Calculations on an iodine monovacancy (V_I) in cubic antiperovskite K3OI with r²SCAN+rVV10 with HSE06 band edges yield a number of unpaired electrons in the +1 charge state of 0.00, a number of unpaired electrons in the 0 charge state of 1 and a number of unpaired electrons in the -1 charge state of 0.00. Calculations on Ti11NiO24 (#12) with r2SCAN yield a mass density of 3.98 g/cm^3, an energy above the lowest-energy combination of other phases of 34 meV/atom and an E_coh of 6.54 eV/atom. With r2SCAN, we obtain for Cu2HgSnS4 (I-42m) a mean atomic volume of 21.3 A^3/atom. With r2SCAN, we obtain for BaPtO3 (P63mc) a mean onsite force constant of the barium atoms of 75 N/m, a mean onsite force constant of the platinum atoms of 678 N/m and a mean onsite force constant of the oxygen atoms of 200 N/m. Calculations on interstitial H in HgCdS2 (Pna21) with HSE06 yield a (0/+1) charge transition level above the VBM of 1.32 eV and a (0/+1) charge transition level below the CBM of 0.00 eV. With r2SCAN, we obtain for La2PdAu3In4 (P-4m2) a lanthanum 5d density of states at the Fermi energy per eV per lanthanum atom of 1.03, a lanthanum 4f density of states at the Fermi energy per eV per lanthanum atom of 0.11, a palladium 4d density of states at the Fermi energy per eV per palladium atom of 0.30, a gold 5d density of states at the Fermi energy per eV per gold atom of 0.11, an indium 5s density of states at the Fermi energy per eV per indium atom of 0.047 and an indium 5p density of states at the Fermi energy per eV per indium atom of 0.55. Calculations on Al11IrY (#12) with r2SCAN yield a spectral reflectance R(λ) at 450 nm of 69 %, a spectral reflectance R(λ) at 550 nm of 72 %, a spectral reflectance R(λ) at 633 nm of 74 % and a spectral reflectance R(λ) at 650 nm of 74 %. Calculations on Hf3S2Se3Te (Cm) (on the lattice of Mo3S2Se3Te) with rVV10 yield a N(E) within ~0.2 eV of EF of 0.555 states/eV per atom. Calculations on the (211) surface of KBa4B3N6 (Im-3m) with r2SCAN yield a surface energy γ of 0.69 J/m². With r²SCAN + SOC, we obtain for electrons in MgHgTe2 (Pmn21) a maximum PF/τ at 300 K of 1.3 ×10¹⁰ W/(m K² s), a maximum PF/τ at 600 K of 3.4 ×10¹⁰ W/(m K² s) and a maximum PF/τ at 900 K of 8.3 ×10¹⁰ W/(m K² s). Calculations on NaTm(SO4)2 (P21/m) with r2SCAN yield a splitting of the top two valence bands of 0.00 eV. Calculations on Ga8Cu4Yb (#139) with r2SCAN yield an interband ε2 at 0.5 eV of 96, an interband ε2 at 0.75 eV of 72, an interband ε2 at 1 eV of 61, an interband ε2 at 1.25 eV of 51, an interband ε2 at 1.5 eV of 53 and an interband ε2 at 2 eV of 36.